Calculated properties

| crystal | symmetry | theory | double refraction at 589 nm (if that is longer than the direct-gap wavelength) | refractive index n at 589 nm (below the direct band gap) |
|---|---|---|---|---|
| K$_{4}$ZrTe$_{3}$Se | Pnma | r2SCAN+rVV10 with independent particles and HSE06's gap, at 589 nm | 0.093 | 2.26 |
| ScIn$_{2}$Cl$_{4}$F | P4/mmm | r2SCAN+rVV10 with independent particles and HSE06's gap, at 589 nm | 0.015 | 2.16 |
| ClF | P2$_{1}$/c | r2SCAN+rVV10 with independent particles and HSE06's gap, at 589 nm | 0.639 | 1.90 |
| Na$_{2}$SnO$_{2}$ | P2$_{1}$2$_{1}$2$_{1}$ | r2SCAN+rVV10 with independent particles and HSE06's gap, at 589 nm | 0.197 | 2.15 |